First-principles data

| compound | space group | case | method | remark | result |
|---|---|---|---|---|---|
| MnHP2O7 | P2_1/c, #14 | - | r²SCAN+U | - | elastic constant C46 -0.3 GPa |
| beta-Ga2O3 | C2/m, #12 | interstitial H atom paired with a vacant Ga site | PBE0 | the host may rearrange around v_Ga–H_i(+1); v_Ga–H_i can rearrange into a lower defect | ε(+1/-1) − Ev 1.91 eV |
| Cu5Au5Sn2 | P21 | 2 + 2 superlattice | hybrid DFT (HSE06) | - | calculated VBM–CBM gap 0.0 eV |
| rock-salt DySb | - | CB electrons | hybrid DFT (HSE06) | - | maximum power factor divided by relaxation time at room temperature 0.96 ×10¹⁰ W/(m K² s); maximum power factor divided by relaxation time at 600 K 3.8 ×10¹⁰ W/(m K² s); maximum power factor divided by relaxation time at 900 K 8.5 ×10¹⁰ W/(m K² s) |
| Cs2NaTiBr6 | Fm-3m, #225 | (110) facet, 15.4 Å film | hybrid DFT (HSE06) | - | net magnetic moment μ 0.1 μB/atom |
| ScPtF6 | P-1 | - | hybrid DFT (HSE06) | - | atomic volume 15 Å³ per atom |
| PdIn2 | I4/mcm | - | PET-MAD-S 1.6 (machine-learned potential) | without LO-TO splitting | highest-frequency Γ mode without LO–TO splitting 190 cm^-1 |
| PbGe | P3m1 | on the lattice of SnGe | DFT (r2SCAN) | without LO-TO splitting | highest-frequency Γ mode without LO–TO splitting 264 cm^-1 |
| ZnInGaTe2Se2 | P1, #1 | - | hybrid DFT (HSE06) | - | calculated direct gap Eg^dir 1.93 eV; calculated Eg (with SOC) 1.75 eV; calculated lowest direct bandgap including spin-orbit interaction 1.75 eV |
| K3Y2UTe6 | C2/m, #12 | - | r²SCAN+rVV10 | - | E above hull 2 meV/atom; cohesive energy (E_coh) 4.23 eV atom⁻¹; crystal density 5.04 g/cm3; formation energy per atom including spin-orbit coupling -1.507 eV atom⁻¹ |
| Cd2Ge7O16 | P-4b2, #117 | - | DFT (r2SCAN) | - | NN Ge–O separation 1.75 Å; NN Cd–O separation 2.25 Å |
| R-3m Ba2NF(01-12) on R-3c Al2O3(0001), fit 2 | - | - | r²SCAN+rVV10 | - | work of separation W_sep 1.54 J/m2; d_min (film–substrate) 1.84 Å; interfacial dipole -1.24 eV |
| GaPO3S | P1, #1 | at 600 K | DFT (r2SCAN) | - | frequency below which phonons contribute 50% of κL 50 cm^-1 |
| CaGd2Ni2Sn7 | Cmmm, #65 | - | DFT (r2SCAN) | - | crystal density 7.69 g/cm3; signed distance to the hull of all other phases (positive above) 47 meV/atom; cohesive energy (E_coh) 4.00 eV atom⁻¹; D(EF) 0.42 per eV per atom |
| delafossite AgRhO2 | - | antisite Ag on the Rh sublattice, in the growth that favours it most | r²SCAN with HSE06 band edges | - | ΔEf(q = -2) with the Fermi energy at the VBM 5.04 eV |
| Hf2Ru3Sb2 | R3m | - | DFT (r2SCAN) | - | pressure shift rate of the highest-frequency vibrational mode 1.9 cm-1/GPa; Gruneisen parameter of the highest phonon mode 1.62; min. Grüneisen γ (modes ≥ 50 cm-1) 1.3; bulk modulus of elasticity 188 GPa |
| BaVO2(AsO4) | P2_1/c, #14 | - | r²SCAN shifted to the HSE06 gap | - | principal index of refraction at λ = 589 nm with vibration direction 43° from c 1.91; real part of the refractive index at 589 nm with the electric field 43° off the a axis 1.97; refractive index for 589 nm light polarised parallel to the b-axis 2.05 |
| Sr6Mg7H26 | C2/m, #12 | holes | HSE06 with spin–orbit coupling | - | thermopower at room temperature for a doping level of 1e+18 cm⁻³ 632 μV/K; thermopower at room temperature for a doping level of 1e+19 cm⁻³ 434 μV/K; thermopower at room temperature for a doping level of 1e+20 cm⁻³ 237 μV/K; thermopower at room temperature for a doping level of 1e+21 cm⁻³ 47 μV/K |
| Sr7Mn4O13 | P21/c | - | hybrid DFT (HSE06) | - | largest sphere-integrated Mn moment magnitude 3.11 μB |
| Sc3IrZn8 | R3m, #160 | - | DFT (r2SCAN) | - | formation energy per atom -0.4 eV atom⁻¹ |
| Rb3Sr3IrO8 | R-3m | - | DFT (r2SCAN) | - | Ir atomic magnetic moment μ(Ir) 0.91 μB |
| Hf3ZrNb2N6 | P-6m2 | - | MACE-MPA-0 (machine-learned potential) | - | bulk modulus 298 GPa |
| Ti2Rh3 | I4/mmm, #139 | - | DFT (r2SCAN) | - | ⟨q_Bader⟩(Ti) 1.51 e; ⟨q_Bader⟩(Rh) -1.01 e |
| melt-quenched amorphous La2O3 | - | interstitial Cu atom | hybrid DFT (HSE06) | this method missed its lab check; a learned potential made the glass | spread (1σ) across sites of the vertical defect level above Ev for charge +2 to +1 0.33 eV; spread (1σ) across sites of the vertical defect level above Ev for charge 0 to +1 0.55 eV; spread (1σ) across sites of the vertical defect level above Ev for charge 0 to -1 0.31 eV; spread (1σ) across sites of the vertical defect level above Ev for charge -1 to 0 0.29 eV |